Simulation summary

## PuHIBr (#160)
r²SCAN+rVV10 results
magnetic moment: 0.0 Bohr magnetons per atom

## Ca4MgB3N6 (Im-3m)
r2SCAN results
free-carrier plasma frequency: 1.68 eV
square root of the mean-square Fermi velocity: 1.43 ×10⁵ m/s
product of resistivity and mean free path: 28.9 ×10⁻¹⁶ Ω m²

## ilmenite-type magnesium metagermanate (#148), substitutional iron on the magnesium site
r²SCAN with HSE06 band edges results
full width at half maximum of the emission band at 300 K for hole capture at charge 0: 0.65 eV

## GaAg₂Se₂S (#9)
r2SCAN results
nearest-neighbour Ga–S distance: 2.26 angstrom
nearest-neighbour Ga–Se distance: 2.41 angstrom
nearest-neighbour Ag–S distance: 2.47 angstrom

## W3Te4 (R-3)
PBEsol results
heat of formation: 0.0 eV atom⁻¹

## Ga₄Ag₄Mg₅ (#87)
r2SCAN results
colour parameter L*: 92
CIELAB red-green coordinate a*: 0.00
b* value: -1
chroma C*: 1

## Fd-3m ZrW2(111) on R3m InSe(0001)
r²SCAN+rVV10 results
remark: this method failed a lab check: work of separation
work of separation: 2.08 J/m2

## bilayer with Mo₀.₂₅W₀.₇₅S₂ on top of WTe₂
r²SCAN+rVV10 results
adhesion energy: 17.68 meV Å⁻²
van der Waals gap: 3.657 angstrom
interface dipole barrier: 0.09 eV

## Ni₆PdPt₂Fe₃ (#25)
N12 results
DOS within ~0.4 eV of E_F: 1.023 states/eV per atom
spin polarization near the Fermi level: -62.57 %
maximum local spin moment: 2.908 μB

## calcium metaphosphate (#9), substitutional fluorine on the oxygen site, site 4a at 0.16 0.22 0.65
r²SCAN with HSE06 band edges results
(+1/-1) defect level above the top of the valence band: 4.44 eV
(+1/-1) defect level below the bottom of the conduction band: 3.26 eV

## YPt₃ (110) grown on BeS (110)
r²SCAN+rVV10 results
remark: this method failed a lab check: work of separation
work of separation: 1.71 J/m2

## Si₀.₈₄₃₇₅Ge₀.₀₆₂₅Sn₀.₀₉₃₇₅/SiGe (50% Ge) heterojunction, pseudomorphic on Si₀.₅Ge₀.₅(001)
HSE06 with spin–orbit coupling results
conduction band offset of Si₀.₅Ge₀.₅ with respect to Si₀.₈₄₃₇₅Ge₀.₀₆₂₅Sn₀.₀₉₃₇₅: 0.177 eV
valence band offset of Si₀.₈₄₃₇₅Ge₀.₀₆₂₅Sn₀.₀₉₃₇₅ with respect to Si₀.₅Ge₀.₅: -0.073 eV
calculated band gap E_g of Si₀.₈₄₃₇₅Ge₀.₀₆₂₅Sn₀.₀₉₃₇₅: 0.864 eV
calculated band gap E_g of Si₀.₅Ge₀.₅: 0.968 eV

## RhLuH₆ (#166)
PBEsol results
remark: doubtful
conduction-band effective mass: 0.50 mₑ

## AuPdMo (#107)
r2SCAN results
Fermi-level density of states: 0.66 per eV per atom

## AlGaAsSb (#160)
PBEsol results
heat of formation: -0.2 eV atom⁻¹

## Mn₅Ge (#189)
MACE-MPA-0 (machine-learned potential) results
remark: without LO-TO splitting
top zone-centre optical mode: 219 cm^-1

## RuAsP (#31)
HSE06 with spin–orbit coupling results
intrinsic thermopower at 600 K with a scattering rate proportional to the density of states: -307 uV/K
intrinsic thermopower at 900 K with a scattering rate proportional to the density of states: -281 uV/K

## TiHf₂Ba₃O₉ (#164), holes
HSE06 with spin–orbit coupling results
peak thermoelectric power factor per relaxation time at 300 K: 36 ×10¹⁰ W/(m K² s)
peak thermoelectric power factor per relaxation time at 600 K: 61 ×10¹⁰ W/(m K² s)
peak thermoelectric power factor per relaxation time at 900 K: 76 ×10¹⁰ W/(m K² s)

## RuTeS (#4)
r²SCAN+rVV10 results
theoretical density: 7.77 g cm⁻³
E_compound − E_competing phases: 69 meV/atom
atomization energy per atom: 4.60 eV atom⁻¹

## Ca2PtAl4Ge2 (I4/mmm)
r2SCAN results
calculated E_g (with SOC): 0.00 eV

## GeNb₃O₆ (#193)
r2SCAN results
imaginary dielectric function ε_2 (interband only) at 3 eV: 9.0
imaginary dielectric function ε_2 (interband only) at 5 eV: 5.9

## In₅AuBa₂ (#63)
r2SCAN results
free-carrier plasma frequency: 2.79 eV
square root of the mean-square Fermi velocity: 4.96 ×10⁵ m/s
product of resistivity and mean free path: 33.2 ×10⁻¹⁶ Ω m²
minimum plasma frequency: 2.51 eV
largest principal value of ω_p: 3.04 eV
electrical resistivity times electron mean free path (ρ·λ) for transport along the best axis: 29.7 ×10⁻¹⁶ Ω m²

## ZnSe (110) grown on CaTiO₃ (001)
r²SCAN+rVV10 results
work of separation: 0.99 J/m2
smallest cross-interface atomic separation: 2.01 angstrom
potential step due to the interface dipole: 1.51 eV

## Bi₂AuBa₂ (#12)
r²SCAN+rVV10 results
ρλ along the worst axis: 792 ×10⁻¹⁶ Ω m²

## barium hexafluoroantimonate (#2), (-111) surface, terminated by F over a half-occupied layer of F, F, Sb, F, 2 F and Ba
r²SCAN+rVV10 results
height of occupied surface states above the valence-band maximum (VBM): 0.17 eV
azimuthally averaged tensile surface stress: 0.1 N/m

## NaTiSe2 (R-3m)
r2SCAN results
bulk modulus K: 52 GPa

## Ba₃Sb₂P (#189), holes
r²SCAN with spin–orbit coupling results
remark: The undoped crystal's own electrons and holes change the coefficient by 10 μV/K or more up to 10¹⁹ per cm³ at 600 K and up to 10²⁰ at 900 K, and the second set's often at heavier doping and lower temperature too. Those values, of which some even have their sign reversed, hang on the gap, and on giving electrons and holes the same relaxation time. r2SCAN usually makes a gap too narrow. HSE06 gives these bands a gap of 0.62 eV
thermopower at 300 K for a doping level of 1e+18 cm⁻³: 442 uV/K
thermopower at 300 K for a doping level of 1e+19 cm⁻³: 249 uV/K
thermopower at 300 K for a doping level of 1e+20 cm⁻³: 93 uV/K
thermopower at 300 K for a doping level of 1e+21 cm⁻³: 21 uV/K

## In₃BN₃P (#156), -1% biaxial strain in the (11-20) plane
r2SCAN results
energy relative to the unstrained structure: 2.593 meV/atom
average in-plane stress (tensile positive): -2.857 GPa

## Pu₃K₂Cl₈ (#12)
r²SCAN+rVV10 results
distance to the convex hull: 65 meV/atom
atomization energy per atom: 4.06 eV atom⁻¹
theoretical density: 4.60 g cm⁻³
ΔE_f with SOC: -2.208 eV atom⁻¹

## CsSbO₃ (#148)
r2SCAN results
heat of formation: -1.7 eV atom⁻¹

## Cu3In2GaSe6 (C2), Ni on Cu's site, site 4c at 0.17 0.5 0.33
r²SCAN with HSE06 band edges results
(+1/0) defect level above the top of the valence band: 0.66 eV
(+1/0) defect level below the bottom of the conduction band: 0.29 eV

## GaNb₄C₃ (#194)
r2SCAN results
per-atom electron population of the occupied C(2p) states: 3.2
occupied C 2p band centre relative to E_F: -4.77 eV